Calculated properties

monoclinic C₁₀H₈Br₂Cl₂CuN₂ (P2₁/c) | HSE06 | calculated E_gap: 3.27 eV
tetragonal BeCaAsF (P4/nmm) | HSE06 | calculated E_gap: 1.81 eV
orthorhombic SnBaS₃ (Cmcm) | r²SCAN+rVV10 | calculated E_gap: 0.36 eV
orthorhombic BiEu₂Sb₂ (Immm), at 1 GPa | PBEsol | calculated E_gap: 0.00 eV
rhombohedral ordered ZnSi₀.₅Ge₀.₅Se₃ (R3), -0.75% uniaxial strain along [0001] | HSE06+D3(BJ) | calculated E_gap: 1.01 eV
monoclinic CdCu₂GeTeS₃ (Cm) | HSE06 | calculated E_gap: 1.25 eV
orthorhombic ordered Zn₀.₂Cd₀.₈S₀.₂Se₀.₈ (Imm2), +3% shear strain between [100] and [010] | HSE06 | calculated E_gap: 1.60 eV
monoclinic C₃H₅CuN₄S (P2₁/c) | HSE06 | calculated E_gap: 3.79 eV
tetragonal AlSr₂HO₃ (I4mm) | r²SCAN | calculated E_gap: 4.29 eV
C6H8FeKN3O10 (P2/c) | HSE06 | calculated E_gap: 1.56 eV
monoclinic GaAgOS (P2₁/c) | TASK | calculated E_gap: 2.07 eV
monoclinic Sn₂Ge₅Se₃Te₄ (Cm), +1% biaxial strain in the (100) plane | vdW-DF-cx | calculated E_gap: 0.15 eV